Simulation summary

1. BaMgF4 (Cmc2_1, #36), H_{i} center: r²SCAN with HSE06 band edges transition level above valence band (+1/-1) 6.44 eV, transition level below conduction band (+1/-1) 2.87 eV
2. Cd2Sn2AsP3 (C2, #5), V_{Cd} center: HSE06 (remark: further charges may be stable) transition level above valence band (+2/+1) 0.25 eV, transition level below conduction band (+2/+1) 0.71 eV, transition level above valence band (+1/0) 0.37 eV, transition level below conduction band (+1/0) 0.60 eV, transition level above valence band (0/-2) 0.49 eV, transition level below conduction band (0/-2) 0.48 eV
3. 2-MnP4, V_{Mn} center: r²SCAN with HSE06 band edges (remark: further charges may be stable) transition level above valence band (0/-1) 0.03 eV, transition level below conduction band (0/-1) 1.50 eV, transition level above valence band (-1/-2) 1.04 eV, transition level below conduction band (-1/-2) 0.49 eV
4. Ca2Bi2Se5 (P-3m1), Se on Bi's site: r²SCAN+rVV10 with HSE06 band edges (remark: further charges may be stable) transition level above valence band (+1/-1) 0.58 eV, transition level below conduction band (+1/-1) 0.87 eV